Simulation summary

Compound & Symmetry & Method & Result \\
\hline
tetragonal Sr$_2$PtAu & P4/mmm & HISS & unit-cell volume 106.6 Å³; number of formula units Z 1; volume per atom 26.64 Å³ \\
hcp Ca & P6$_3$/mmc & PET-OMAD-S (machine-learned potential) & volume of the conventional unit cell (2 atoms) 81.24 Å³ \\
hexagonal Mg$_2$ZnTe$_3$ & P6$_3$/mcm & SCAN & unit cell volume 329.4 Å³; number of atoms in the cell 12 \\
trigonal TiNb$_2$CN$_2$ & P$\bar{3}$m1 & HSEsol & cell volume (6 atoms) 60.90 Å³; volume per atom 10.15 Å³ \\